Within r2SCAN, monoclinic Ni4Sn3Sb9 (Cm) is found to have an E_form of -0.1 eV per atom.
C12H21F2NO3S (P21) was studied in r2SCAN+rVV10, where its E_form equals -0.4 eV per atom.
Within r2SCAN+rVV10, monoclinic PdH2S4O14 (P2_1/c) is found to have an E_form of -1.2 eV per atom.
tetragonal Fr2MoOCl5 (I4mm) was studied in HSE06, where its E_form equals -1.7 eV per atom.
Within LDA, rhombohedral ScGe2BiTe5 (R3m) is found to have an E_form of -0.4 eV per atom.
Within PET-MAD-S 1.6 (machine-learned potential), rhombohedral AuAlS2 (R-3m) is found to have an E_form of -0.9 eV per atom.
Within r2SCAN, cubic Ba6PtIn2O (Fm-3m) is found to have an E_form of -0.9 eV per atom.
Within rVV10, bixbyite Sc2O3 is found to have an E_form of -3.8 eV per atom. In experiments on it, the formation enthalpy is -1906.7 kJ/mol (298 K).